{"compound": "La2HfIr4Si3", "space_group": "P-4m2", "method": "DFT-r2SCAN", "resistivity times mean free path along worst axis [×10⁻¹⁶ Ω m²]": 40.9}
{"compound": "CaZnGa2", "space_group": "Cmcm", "method": "DFT-r2SCAN", "resistivity times mean free path along worst axis [×10⁻¹⁶ Ω m²]": 18.7}
{"compound": "Sc3Ni8Bi", "space_group": "P3m1", "method": "DFT-r2SCAN", "resistivity times mean free path along worst axis [×10⁻¹⁶ Ω m²]": 43.8}
{"compound": "BaNi2As4", "space_group": "I4/mmm", "method": "DFT-r2SCAN", "resistivity times mean free path along worst axis [×10⁻¹⁶ Ω m²]": 34.7}
{"compound": "Y2Co5Ge4", "space_group": "Fmmm", "method": "DFT-r2SCAN", "resistivity times mean free path along worst axis [×10⁻¹⁶ Ω m²]": 34.6}
{"compound": "hcp yttrium", "space_group": "P6_3/mmc", "method": "DFT-r2SCAN", "resistivity times mean free path along worst axis [×10⁻¹⁶ Ω m²]": 24.7, "spin polarisation of current [%]": 10}
{"compound": "FeAu3", "space_group": "P4/mmm", "method": "DFT-r2SCAN", "resistivity times mean free path along worst axis [×10⁻¹⁶ Ω m²]": 23.9}
{"compound": "AgIrVO6", "space_group": "P-31c", "method": "DFT-r2SCAN", "resistivity times mean free path along worst axis [×10⁻¹⁶ Ω m²]": 131}
{"compound": "MgPd2Zn10", "space_group": "Fmmm", "method": "DFT-r2SCAN", "resistivity times mean free path along worst axis [×10⁻¹⁶ Ω m²]": 13.8}
{"compound": "Ge2Te2S", "space_group": "Cmc2_1", "method": "r2SCAN+rVV10", "resistivity times mean free path along worst axis [×10⁻¹⁶ Ω m²]": 66.4}
{"compound": "Ba3Pd2In3", "space_group": "Cmcm", "method": "DFT-r2SCAN", "resistivity times mean free path along worst axis [×10⁻¹⁶ Ω m²]": 57.6}
{"compound": "In3Te2Se", "space_group": "I4/mmm", "method": "r2SCAN+rVV10", "resistivity times mean free path along worst axis [×10⁻¹⁶ Ω m²]": 13.5}
{"compound": "Mn2Pt9As", "space_group": "P4/mmm", "method": "DFT-r2SCAN", "resistivity times mean free path along worst axis [×10⁻¹⁶ Ω m²]": 15.7, "spin polarisation of current [%]": 31}
{"compound": "Cu5AuZn4", "space_group": "P4/mmm", "method": "DFT-r2SCAN", "resistivity times mean free path along worst axis [×10⁻¹⁶ Ω m²]": 10.2}
{"compound": "Sc3Ga2Al", "space_group": "P4/mmm", "method": "DFT-r2SCAN", "resistivity times mean free path along worst axis [×10⁻¹⁶ Ω m²]": 20.7}
{"compound": "MgIn8Sn2", "space_group": "P4/mmm", "method": "DFT-r2SCAN", "resistivity times mean free path along worst axis [×10⁻¹⁶ Ω m²]": 14.8}
{"compound": "Hf2Ni2Sn", "space_group": "Cmmm", "method": "DFT-r2SCAN", "resistivity times mean free path along worst axis [×10⁻¹⁶ Ω m²]": 33.2}
{"compound": "Mn2TaSe6", "space_group": "C2/m", "method": "r2SCAN+rVV10", "resistivity times mean free path along worst axis [×10⁻¹⁶ Ω m²]": 118, "spin polarisation of current [%]": 39}
{"compound": "Ca3Zn2Al7", "space_group": "R-3m", "method": "DFT-r2SCAN", "resistivity times mean free path along worst axis [×10⁻¹⁶ Ω m²]": 22.1}
{"compound": "Fe6RhIr", "space_group": "P4/mmm", "method": "DFT-r2SCAN", "resistivity times mean free path along worst axis [×10⁻¹⁶ Ω m²]": 14.2, "spin polarisation of current [%]": 43}
{"compound": "V12RhPt3", "space_group": "Pmmm", "method": "DFT-r2SCAN", "resistivity times mean free path along worst axis [×10⁻¹⁶ Ω m²]": 18.3}
{"compound": "SrCa4Pd2", "space_group": "P2_1/m", "method": "DFT-r2SCAN", "resistivity times mean free path along worst axis [×10⁻¹⁶ Ω m²]": 35.8}
{"compound": "CeEuV2O8", "space_group": "I-4m2", "method": "DFT-r2SCAN", "resistivity times mean free path along worst axis [×10⁻¹⁶ Ω m²]": 391, "spin polarisation of current [%]": 100}
{"compound": "Rh2MnGa", "space_group": "P4/mmm", "method": "DFT-r2SCAN", "resistivity times mean free path along worst axis [×10⁻¹⁶ Ω m²]": 27.1}